Calculated properties

barium platinum titanium oxide Ba₂PtTiO₆ in Fm-3m; HSE; calculated smallest direct gap: 2.48 eV; calculated band gap in the presence of spin-orbit coupling: 2.38 eV; calculated minimum vertical band gap in the presence of SOC: 2.42 eV
LaScMgGa intermetallic in F-43m; r²SCAN; electronic DOS at the Fermi energy: 0.69 per eV per atom
VRu₂Zn intermetallic in P4/mmm, uniaxial strain ε = -1% along [110]; MS-B86bl; DOS near E_F (about ±0.2 eV): 0.666 states/eV per atom; mean Fermi speed: 3.600 10⁵ m/s; energy difference ΔE with respect to the unstrained lattice: 1.387 meV/atom; uniaxial tensile stress (negative in compression): -3.249 GPa
Li2CoOF3 in P41; r2SCAN+U; formation energy per atom: -2.5 eV per atom
Zr2I3Cl3 in Amm2; r2SCAN+rVV10; principal component of the electric field gradient at the zirconium site: -12.5 ×10²¹ V/m²; EFG asymmetry (Zr): 0.19; unsigned quadrupole coupling constant (QCC) of Zr: 53.4 MHz; position of the highest-frequency peak in the zirconium NQR spectrum: 15.9 MHz
nickel arsenide Ni₈As in I4/mmm; r²SCAN; Fermi-level DOS projected onto Ni 3d orbitals (per eV per Ni atom): 0.89; Fermi-level DOS projected onto As 4s orbitals (per eV per As atom): 0.10; Fermi-level DOS projected onto As 4p orbitals (per eV per As atom): 0.24
Mg₄Se₃S in R3m, holes; HSE06+SOC; Seebeck coefficient at 600 K and a carrier concentration of 1e+18 cm⁻³: 630 μV K⁻¹; Seebeck coefficient at 600 K and a carrier concentration of 1e+19 cm⁻³: 434 μV K⁻¹; Seebeck coefficient at 600 K and a carrier concentration of 1e+20 cm⁻³: 251 μV K⁻¹; Seebeck coefficient at 600 K and a carrier concentration of 1e+21 cm⁻³: 127 μV K⁻¹
Ba₃ZnGe₂O₈ in P-3m1; r²SCAN; calculated smallest direct gap: 4.24 eV
cesium lanthanum tin selenide CsLaSnSe₃ in P2₁/m; r2SCAN+rVV10; formation energy relative to the convex hull: 28 meV/atom; cohesive energy E_c: 4.29 eV per atom; D_calc: 4.70 g/cm3; spin-orbit-corrected formation energy per atom: -1.526 eV per atom
sodium vanadium oxide NaV₂O₄ in C2/c; r2SCAN+U; formation energy per atom: -2.4 eV per atom
yttrium tungsten oxide Y₆WO₁₂ in R-3; r²SCAN; conduction-band Fröhlich electron–phonon coupling constant: 8.27; average LO phonon energy: 70 meV
sodium bismuth titanium oxide NaBiTi₂O₆ in Amm2; r²SCAN; D_calc: 5.89 g/cm3; cohesive energy E_c: 5.63 eV per atom [lab value: Na0.5Bi0.5TiO3 (alloy, rhombohedral perovskite, R3c): density = 6.01 g/cm³ (ceramic, X-ray density, powder XRD Rietveld)]